Simulation summary

hexagonal CrSn2 intermetallic (#180); DFT-LDA (remark: not the ground state; doubtful: it includes the strain energy of another functional's geometry); formation enthalpy 0.51 eV atom⁻¹